Computed values

Sr4TiTa3O12(210) surface (Im-3m); r²SCAN; surface energy: 1.4 J/m2
melilite-type Na2LiBe2F7(101) surface, F (out of 3 F) termination above Na, 2 F (out of 3 F) and Be; r²SCAN; surface energy: 0.4 J/m2
SrSnS2(010) surface (Cm), d_slab = 5.9 Å; LDA (remark: doubtful: it includes the strain energy of another functional's geometry); surface energy: 0.3 J/m2
V2W (Fd-3m), (100) surface; r²SCAN; surface energy: 3.3 J/m2
Y4CTe2(001) surface (C2/m), d_slab = 21.8 Å; r²SCAN; surface energy: 0.5 J/m2
ZnSnAsP(11-1) surface (Cc); r2SCAN+rVV10 (remark: may be polar); surface energy: 1.0 J/m2
CaNb2Ir2 (I4/mmm), (001) surface; r2SCAN+rVV10; surface energy: 1.7 J/m2
MgHg2SSe2 (Cmc21), (100) surface, 12.7 Å film; PBEsol; surface energy: 0.2 J/m2
BeCN2(310) surface (I-42d), Be termination above N; r²SCAN; surface energy: 0.5 J/m2
Dy3Er3Pb2B2(01-12) surface (R-3m); r²SCAN; surface energy: 1.2 J/m2
Nb2ReB2(301) surface (P4/mbm); PBEsol; surface energy: 3.6 J/m2
CoAs2O6(0001) surface (P-31m), a half-occupied layer of Co termination above 3 O; r2SCAN+U; surface energy: 0.9 J/m2
Rh4PtGa5 (P4/mmm), (110) surface, 8.3 Å film; PBEsol; surface energy: 1.5 J/m2
SiAs2Se4(001) surface (Cm); r2SCAN+rVV10; surface energy: 0.2 J/m2
KBaAsO4(100) surface (Pnma), K termination above O, 2 O, As and BaO; r²SCAN; surface energy: 0.6 J/m2
Ba2AuP (R3m), (11-20) surface, 6.8 Å film; r²SCAN; surface energy: 0.6 J/m2